First-principles data

With HSE06 hybrid DFT, we obtain for a VKO₃(120) slab (Pbcm, orthorhombic) (O termination above O and O, from the bulk band edges) a surface electron affinity of 3.87 eV.
Calculations on the (103) surface of T′-La2CuO4 (I4/mmm) (ending in half a plane of O over O and La, from the bulk band edges) with r2SCAN meta-GGA yield a surface electron affinity of 5.06 eV.
Calculations on an ordered CuIn₀.₅Al₀.₅S₂(100) slab (I4̄2m, tetragonal) (8.1 Å thick layer) with DFT (PBEsol) yield a surface electron affinity of 4.16 eV.
Calculations on a VSnSr₂O₆(010) slab (P2₁/c, monoclinic) (O termination above O and Sr₂SnVO₂, from the bulk band edges) with HSE06 hybrid DFT yield a surface electron affinity of 3.72 eV.
With HSE06 hybrid DFT, we obtain for a N₂H₈VOF₄(010) slab (Pna2₁, orthorhombic) (H termination above H (out of NH₂), NH (out of NH₂) and F, from the bulk band edges) a surface electron affinity of 1.46 eV.
With HSE06 hybrid DFT, we obtain for a wolframite-type MoMnO₄(110) slab (P2/c, monoclinic) (2 O termination above MnMo, from the bulk band edges) a surface electron affinity of 4.99 eV.
With r2SCAN meta-GGA, we obtain for the (001) surface of Pr3NbO7 (Cmcm) (ending in half a plane of PrNb over 2 O, from the bulk band edges) (remark: 4f levels left out) a surface electron affinity of 2.30 eV.
Calculations on a MgBaF₄(001) slab (Cmcm, orthorhombic) (half a plane of F termination above BaMgF, from the bulk band edges) with HSE06 hybrid DFT yield a surface electron affinity of 0.30 eV.
Calculations on a film with its surfaces parallel to the (100) planes of ZnSrAsF (thickness ≈ 8 Å, P substituted for the outermost As) with vdW-DF2 yield an electron affinity of 3.07 eV.
With r²SCAN+rVV10, we obtain for the (100) surface of C5H9ErN2O8 (C2221) (ending in half a plane of H6C4 over 2 H, from the bulk band edges) (remark: 4f levels left out) a surface electron affinity of 2.19 eV.
Calculations on an ordered Mg₀.₂Hg₀.₈Te(1110) slab (I4̄m2, tetragonal) (MgHg₄Te₅ termination above MgHg₄Te₅, from the bulk band edges) with r²SCAN+rVV10 yield a surface electron affinity of 5.09 eV.
With r²SCAN+D3(BJ)-ATM, we obtain for a NbVO₄(110) slab (C2/c, monoclinic) (8.8 Å thick layer) a surface electron affinity of 4.38 eV.
With r²SCAN+U, we obtain for a CrSnP₂O₈(010) slab (P2₁/m, monoclinic) (2 O termination above CrSnP₂O₄, from the bulk band edges) a surface electron affinity of 5.19 eV.
Calculations on a C₆H₄AgN₅(021) slab (P1̄, triclinic) (2 H (out of AgCNH₂) termination above C₂N (out of C₃N₂H), half a plane of N, half a plane of C, half a plane of N, CNH (out of C₃N₂H), AgCN (out of AgCNH₂) and H, from the bulk band edges) with r²SCAN+rVV10 yield a surface electron affinity of 2.56 eV.
With GAM, we obtain for a Fr₂Se(110) slab (Fm3̄m, cubic) (8.9 Å thick layer) a surface electron affinity of 2.30 eV.
Calculations on a RhAsO₄(100) slab (I4₁md, tetragonal) (O termination above RhAsO₂, from the bulk band edges) with HSE06 hybrid DFT yield a surface electron affinity of 6.07 eV.